{"formula": "Nb2MoO8", "sg": "C2/m", "xc": "PET-OMAD-S (machine-learned potential)", "unit-cell volume (22 atoms) [Å³]": 303.1}
{"formula": "orthorhombic zinc indate (ZnIn₂O₄)", "sg": "Pnma", "xc": "SevenNet-0 (machine-learned potential)", "unit-cell volume [Å³]": 377.6, "number of atoms in the cell": 28}
{"formula": "triclinic C₁₄H₁₆F₅N₃O", "sg": "P1̄", "xc": "r2SCAN+rVV10", "cell volume V [Å³]": 728.5, "number of atoms in the cell": 78, "volume per atom [Å³]": 9.340}
{"formula": "rhombohedral HgZnSSe", "sg": "R3m", "xc": "PBEsol", "volume of the unit cell (hexagonal axes) [Å³]": 286.5, "number of atoms in the cell": 12}